First-principles data

- triclinic mercury tin fluoride Hg2SnF6 (P-1): r²SCAN+rVV10 volume 16 Å³/atom
- Ag5Au4Al2 (P2/m): r2SCAN colour CIELAB (L*) 87, colour CIELAB (a*) -1, colour CIELAB (b*) 4, colour CIELAB (C*) 4
- triclinic europium neptunium oxide Eu3NpO7 (P-1), 237Np Mössbauer parameters: r2SCAN mean isomer shift against NpAl2 -59 mm/s
- monoclinic thallium cadmium chloride Tl2Cd3Cl8 (C2/m): r²SCAN+rVV10 nearest neighbours (Cd–Cl) 2.60 Å, nearest neighbours (Tl–Cl) 3.08 Å
- LaCuAu2 (C2/c): r2SCAN interband ε2 (3 eV) 12, interband ε2 (5 eV) 7.3
- tetragonal barium lead fluoride Ba4PbF10 (I4/mmm): r2SCAN distance to the next valence band 1.28 eV
- rhombohedral neptunium monocarbide (NpC) (R-3m): r2SCAN permittivity at 633 nm (ε1) 5.4, permittivity at 633 nm (ε2) 17
- hexagonal zirconium bismuth phosphide Zr2BiP (P63/mmc): r2SCAN states at Fermi level with spin-orbit coupling 0.25 per eV per atom
- cubic actinium iron aluminum oxide Ac4FeAl3O12 (Im-3m): r2SCAN shear modulus 125 GPa, Young's modulus 309 GPa
- La4Co2Ni (I-42d): r2SCAN interband ε2 (3 eV) 15, interband ε2 (5 eV) 5.3
- rhombohedral strontium zirconium oxide Sr2Zr7O16 (R-3): HSE06 calculated band gap 5.7 eV
- monoclinic Ca-Co-Ga compound Ca2Co3Ga9 (C2/c): r2SCAN resistivity times mean free path along worst axis 61.8 ×10⁻¹⁶ Ω m²
- AgP3 (I-42d), (112) surface: r2SCAN (remark: may be polar) surface energy 0.6 J/m2
- rhombohedral Sr-Au-Zn compound Sr2Au6Zn3 (R-3c): r2SCAN interband ε2 (0.5 eV) 89, interband ε2 (0.75 eV) 46, interband ε2 (1 eV) 26, interband ε2 (1.25 eV) 21, interband ε2 (1.5 eV) 17, interband ε2 (2 eV) 18
- trigonal rubidium manganese plutonium iodide RbMn2PuI8 (P-3): r²SCAN+U site moments (Mn) 4.48 μB, site moments (Pu) 4.97 μB
- rhombohedral CdGa4P4S (R3m): r2SCAN formation energy -0.6 eV/atom